Q: What does r²SCAN with HSE06 band edges give for N_O in HfZrO₄ (space group #4) (Wyckoff position 2a (0.43, 0.14, 0.37)) (remark: further charges may be stable)?
A: The ZPL position for electron capture by a center of charge 0 is 3.52 eV, the structural relaxation energy after a defect of charge 0 captures an electron is 1.06 eV, the average vibrational quantum for electron capture by a centre of charge 0 is 54 meV, the HR factor S, lower limit (e⁻ capture, charge state 0) is 19.6 and the luminescence band maximum for radiative capture of an electron by the defect with charge 0 is 2.46 eV.

Task: estimate the r²SCAN+rVV10 with HSE06 band edges result for F_S in Ag₃NbSe₂S₂ (space group #35).
Answer: ZPL (h⁺ capture at q = 0) 1.19 eV, relaxation energy for hole capture in charge state 0 0.43 eV, mean phonon energy Eph for capture of a hole by the 0 charge state 25 meV, Huang–Rhys factor S (lower bound, hole capture, q = 0) 16.9, classical barrier ΔEb for non-radiative hole capture in the 0 charge state 0.34 eV and PL peak position for radiative hole capture by the 0 charge state 0.76 eV